Simulation summary

Task: estimate the PBEsol result for chalcopyrite BeSiN2 [I-42d].
Answer: unit-cell volume 133.4 Å³, number of atoms in the cell 16 and volume per atom 8.336 Å³